Formula	Symmetry	System	Method	Calculated electronic band gap [eV]
orthorhombic Sr4SeTeS2	Cmmm	-	r²SCAN+rVV10	2.4
monoclinic Y2Ag2SeS3	Cm	-	HSE06	2.0
hexagonal W3Se2Te4	P-6m2	uniaxially strained by -2.4% along [0001], zero transverse strain	HISS	0.6
trigonal Ba3HfZr2O9	P-3m1	-	GW (G0W0@r²SCAN)	5.3